First-principles data

Crystal	Symmetry	Theory	Remark	Result
orthorhombic Mn2Ca3O5	Immm, #71	r²SCAN	another spin order may be lower	net moment 6.82 μB per formula unit
triclinic FeCu3K2F12	P-1, #2	r²SCAN+U	-	net magnetic moment 3.00 μB/formula unit